Simulation summary

orthorhombic AgHf2N (space group Cmcm) was studied in hybrid DFT (HSE06), where its cell volume V equals 252.2 Å³ and its number of atoms in the cell equals 16.